According to r2SCAN+rVV10, C₁₈H₁₂ClCu₂N₄O₂ [Ama2, no. 40] has a magnetic moment per formula unit of 1.00 μB.

According to optB86b-vdW, USi3 [Pm-3m] has a net moment of 0.00 μB/formula unit.

At the r²SCAN level, PbTa3S6 [P63/mcm] shows a magnetic moment of 0.00 μB/formula unit.

According to r²SCAN, Li11TiBi5 [Cm] has a net magnetic moment of 0.00 μB/formula unit.

According to r2SCAN+rVV10, P₂Ru₂Th [Pnma, no. 62] has a net magnetic moment of 0.00 μB/formula unit.

At the r2SCANh level, AlLu₁₅O₁₆Se₈ [Cm, no. 8] shows a net moment per formula unit of 0.00 μB.

According to r²SCAN, HfV2O7 [C2] has a net moment per formula unit of 0.00 μB.

According to r²SCAN, C₂TiZr₂ [C2/m, no. 12] has a magnetic moment of 0.00 μB/formula unit.

At the r²SCAN level, ErInTe2 [R-3m] (remark: 4f moments left out) shows a total spin moment per formula unit of 0.00 μB.

At the r²SCAN level, iron(III) selenide [Imm2, no. 44] shows a net magnetic moment of 0.00 μB/formula unit.

At the r²SCAN level, SrLaAuTe3 [Pnma] shows a net magnetic moment of 0.00 μB/formula unit.

At the r2SCAN+rVV10 level, As₂₄La₂₉Se₃Te₄ [C2/m, no. 12] shows a net magnetic moment of 0.00 μB per formula unit.

According to r2SCAN+rVV10, BrI₄KSr₂ [I4/mcm, no. 140] has a net magnetic moment of 0.00 μB per formula unit.

According to r2SCAN+rVV10, BBeBiH₂O₅ [P1, no. 1] has a magnetic moment of 0.00 μB/formula unit.

According to r2SCAN+SOC, MnNi₂PtW₂ [P4mm, no. 99] (remark: not the ground state) has a total spin moment per formula unit of 3.95 μB.

At the r²SCAN level, Mn4FeAl3 [I4/mmm] shows a net magnetic moment of 13.69 μB/formula unit.

According to r2SCAN+rVV10, CsNi₂₅Sn₅Te₁₀ [P4/m, no. 83] (remark: the magnetic order is undecided) has a magnetic moment of 2.64 μB per formula unit.

According to r²SCAN, L10 CoPd has a net moment of 2.44 μB/formula unit.

At the PBE+D3(BJ) level, MoS₂Se₂V [P-6m2, no. 187] shows a magnetic moment of 0.8 μB per formula unit.

At the r2SCAN+rVV10 level, Sb2OSe2 [C2/m] shows a net magnetic moment per formula unit of 0.00 μB.

According to r2SCAN+rVV10, MoCl3 [R-3] has a net magnetic moment of 0.00 μB/formula unit.

At the r²SCAN level, CuS₃₂Ti₁₅ [Cm, no. 8] (remark: the magnetic order is undecided) shows a total spin moment of 1.00 μB/formula unit.

According to r2SCAN+rVV10, La2CoSb3 [P4mm] (remark: the magnetic order is undecided) has a net moment of 1.38 μB/formula unit.

At the PBEsol+SOC level, F₃IMn₂ [Cm, no. 8] (remark: not the ground state) shows a total magnetic moment per formula unit of 10.00 μB.